Li(H2SeO3)(HSeO3) in Pc / r2SCAN0 / calculated band gap 7.04 eV [experiment: optical gap = 4.9 eV (single crystal, 293 K, optical absorption edge)]
pyrite-type ZnS₂, based on the r2SCAN crystal structure / PBEsol-1/2 / calculated band gap 1.68 eV [experiment: band gap = 2.7 eV]
VAg₂ in P6/mmm / DFT (LDA) (remark: not the ground state; doubtful) / calculated band gap 0.00 eV
C₆H₆CdINO₃ in P1̄ / r2SCAN+rVV10 / calculated band gap 3.46 eV
ordered GaSe₀.₅S₀.₅ in Cm, -2% uniaxial strain parallel to [100] / HSE06+D3 / calculated band gap 2.06 eV
cubic SrHfO₃, at p = 10 GPa / hybrid DFT (HSE06) / calculated band gap 5.41 eV [experiment: SrHfO3 (cubic perovskite, Pm-3m) at ambient pressure: band gap = 6.1 eV]
AlIn₂Te₂S₂ in Cm / DFT-PBEsol / calculated band gap 0.00 eV
ordered Ge₁.₅Si₁.₅N₄ in C2 / revPBE0 / calculated band gap 5.46 eV
Sb₂TeSe₂ in R3m / hybrid DFT (HSE06) / calculated band gap 0.64 eV
CdSe in R3m / hybrid DFT (HSE06) / calculated band gap 1.53 eV [experiment: CdSe (hexagonal (α)): band gap = 1.7 eV (direct)]
Lu₂Al₄₇B₉₈ in P6/m / DFT (r2SCAN) / calculated band gap 0.00 eV
AsSeCl in P3m1, (0001)-plane biaxial strain: +1.5% / r2SCAN+D4 / calculated band gap 1.25 eV
VO2 in Pbca / r2SCAN+U / calculated band gap 0.36 eV [experiment: VO2 (monoclinic): band gap = 0.7 eV (semiconducting phase below 68 C)]
ZrSO in Pnma / HSE06+D3(BJ) / calculated band gap 3.12 eV
Ag5Y in P4/mmm / BEEF-vdW / calculated band gap 0.00 eV
HfTiMoPd in P4mm / hybrid DFT (HSE06) / calculated band gap 0.00 eV
Ni4Au2Sn7, (001) film, about 8 Å thick (on the ordered crystal's own axes), with Si for the outermost Sn / HSEsol / calculated band gap 0.00 eV
La₂SnO₂ in I4/mmm / DFT (r2SCAN) / calculated band gap 0.00 eV
KCeSeS in R3m / hybrid DFT (HSE06) / calculated band gap 3.15 eV
MoSi₂C₃ in P6₃mc / DFT-PBEsol / calculated band gap 0.00 eV
Ru(SCN)₂ in C2/m / hybrid DFT (HSE06) / calculated band gap 2.40 eV
Sc₂S in P3̄m1, +3.6% strain along the [11̄00] axis, no transverse cell relaxation / hybrid DFT (HSE06) / calculated band gap 0.00 eV
MgNb₂Ti in P4/mmm, at the lattice parameters of MgZr₂Ti / HISS+SOC / calculated band gap 0.00 eV
Na₃Li₃CoF₈ in C2/m / hybrid DFT (HSE06) / calculated band gap 4.97 eV